Calculated properties

Ta3Ru [P4/mmm] | PBEsol+DMFT | electronic heat capacity coefficient γ: 3.880 mJ/(mol K²)
Sc3RhIn3Sn2 [P-62m], (10-10) surface, 6.3 Å film | PBEsol+DMFT | electronic heat capacity coefficient γ: 18.558 mJ/(mol K²)
TaPd2 [Immm], (010) surface, 5.8 Å film | PBEsol+DMFT | electronic heat capacity coefficient γ: 7.323 mJ/(mol K²)
Ti3Co5Al2 [P4/mmm], +2.4% biaxial strain in the (001) plane, other dimensions held | PBEsol+DMFT | electronic heat capacity coefficient γ: 37.82 mJ/(mol K²)
tetragonal CdTiGa2 [P4/mmm, #123] | PBEsol+DMFT | electronic heat capacity coefficient γ: 3.824 mJ/(mol K²)
cubic Co4CuSe8 [F-43m, #216] | PBEsol+DMFT | electronic heat capacity coefficient γ: 24.86 mJ/(mol K²)
HfZrMoZn [F-43m] | PBEsol+DMFT | electronic heat capacity coefficient γ: 8.672 mJ/(mol K²)
VGeSb, (100) slab, thickness: approx. 7 Å, indexing: ordered cell, substitution: Ta for outermost V | PBEsol+DMFT | electronic heat capacity coefficient γ: 7.404 mJ/(mol K²)